Calculated properties

With PET-OMAD-S (machine-learned potential), we obtain for hexagonal HgGa5 in P-6m2 a volume of the unit cell (6 atoms) of 113.5 Å³ and a volume per atom of 18.91 Å³. With DFT (r2SCAN), we obtain for tetragonal zirconium monosilicide (ZrSi) in I41/amd a conventional cell volume (Z = 8) of 282.1 Å³ and a volume per atom of 17.63 Å³. Calculations on Ti2VW3N6 in Imm2 with MACE-MPA-0 (machine-learned potential) yield a volume of the unit cell of 230.3 Å³, a number of atoms in the cell of 24 and a volume per atom of 9.597 Å³. Calculations on WNi3Mg2 in P4/mmm with DFT (PBEsol) yield a cell volume (Z = 1) of 79.76 Å³. Calculations on tetragonal Rb2HgSnS4 in I-42m with r2SCAN+rVV10 yield a volume of the conventional unit cell (16 atoms) of 433.4 Å³ and a volume per atom of 27.09 Å³. With hybrid DFT (HSE06), we obtain for monoclinic Y3Cu4W8SbO32 in C2 a unit-cell volume of 1196 Å³ and a number of atoms in the cell of 96. Calculations on tetragonal AgH4MoNO4 in I-4 with rVV10 yield a volume of the conventional unit cell (Z = 2) of 288.1 Å³. Calculations on tetragonal TaRhPt2 in P4/mmm with PET-OMAD-S (machine-learned potential) yield a volume of the conventional unit cell of 59.76 Å³ and a number of atoms in the cell of 4. Calculations on tetragonal lithium aluminum hydride (LiAlH4) in I41/a with PET-OMAD-S+D3(BJ) (machine-learned potential) yield a unit cell volume (24 atoms) of 189.3 Å³ and a volume per atom of 7.887 Å³. With DFT (r2SCAN), we obtain for tetragonal HfNi6Sb in P4/mmm a unit cell volume of 100.6 Å³, a number of formula units Z of 1 and a volume per atom of 12.58 Å³. Calculations on orthorhombic PrGeBi in Cmcm with r2SCAN+rVV10 yield a volume of the unit cell (Z = 4) of 328.7 Å³ and a volume per atom of 27.39 Å³. With hybrid DFT (HSE06), we obtain for orthorhombic sodium yttrium orthosilicate (NaYSiO4) in Pnma a volume of the unit cell (28 atoms) of 367.4 Å³. Calculations on TiWO4 in P-421m with DFT-LDA yield a volume of the unit cell (Z = 2) of 127.0 Å³. With DFT (r2SCAN), we obtain for tetragonal RbAgC2 in P4/mmm a unit cell volume (Z = 1) of 107.0 Å³. Calculations on orthorhombic Mg2TaN3 in Cmc21 with SevenNet-l3i5 (machine-learned potential) yield a unit-cell volume (24 atoms) of 324.4 Å³. Calculations on In2Al5As7 in R3m with DFT (r2SCAN) yield a unit cell volume (hexagonal axes) of 1024 Å³ and a number of atoms in the cell of 42.